Within r2SCAN, Reuss's bound at 300 K, A15 Mo3Ge (Pm-3n) is found to have a Reuss bulk modulus at 300 K by r2SCAN of 245.7 GPa.